DFT results

* Mo3Cr2MnB4 (space group Amm2): r2SCAN 11 component of the elastic stiffness tensor in Voigt notation 498 GPa, 12 component of the elastic stiffness tensor in Voigt notation 172 GPa, 13 component of the elastic stiffness tensor in Voigt notation 148 GPa, 22 component of the elastic stiffness tensor in Voigt notation 542 GPa, 23 component of the elastic stiffness tensor in Voigt notation 146 GPa, 33 component of the elastic stiffness tensor in Voigt notation 478 GPa
* Ba4RhSbO8 (space group No. 65), N_O, Wyckoff position 8o (0.25, 0, 0.26): r²SCAN with HSE06 band edges E(+/0) - E_VBM 0.97 eV, E_CBM - E(+/0) 0.87 eV, E(0/-) - E_VBM 1.60 eV, E_CBM - E(0/-) 0.24 eV
* Cs2AgPbF6 (space group Fm-3m): r2SCAN R(450 nm) 2 %, R(550 nm) 0.0 %, R(633 nm) 3 %, R(650 nm) 7 %
* Ti2SnSSe5 (space group P3m1), on the lattice of Hf2SnSSe5: rVV10 min. optical phonon freq. at Γ (imag. as negative) -40.31 cm-1